DFT results

| Formula | Space group | Method | Result |
|---|---|---|---|
| Ag2ZnCl4 | I-42m | HSE06 | volume of the unit cell (14 atoms) 408.8 Å³ |
| C15b ZrNi₅ | - | rMS-RPBEl | volume of the unit cell (Z = 4) 295.0 Å³ |
| Ag₂GeS₃ | Cc, no. 9 | LDA | volume of the unit cell (24 atoms) 500.2 Å³; volume per atom 20.84 Å³ |
| Rb4LiI5 | R-3m | GGA-PBEsol | volume of the unit cell (hexagonal axes) 1300 Å³; number of formula units Z 3 |
| BiBeCl₅ | P2₁/c, no. 14 | r²SCAN+rVV10 | volume of the unit cell (Z = 4) 677.3 Å³; volume per atom 24.19 Å³ |
| HfTiTe4 | P-4m2 | MACE-MPA-0 (machine-learned potential) | volume of the unit cell 174.1 Å³; number of atoms in the cell 6 |
| K6OSe2 | P-3m1 | GGA-PBEsol | volume of the unit cell (Z = 1) 253.1 Å³; volume per atom 28.12 Å³ |
| Cs₃Ni₂I₇ | Cm, no. 8 | r²SCAN+rVV10 | volume of the unit cell 1198 Å³; number of atoms in the cell 24 |
| In₂AsSb | P-4m2, no. 115 | GGA-PBEsol | volume of the unit cell (4 atoms) 125.5 Å³; volume per atom 31.39 Å³ |
| Zr₂CSi | R-3m, no. 166 | GGA-PBE | volume of the unit cell (hexagonal axes) 195.6 Å³; number of formula units Z 3 |
| Sc₂AuGa₃ | P3m1, no. 156 | GGA-PBEsol | volume of the unit cell (6 atoms) 107.0 Å³ |
| AuAgSn₂ | Imm2, no. 44 | LDA | volume of the unit cell 347.4 Å³; number of formula units Z 4; volume per atom 21.71 Å³ |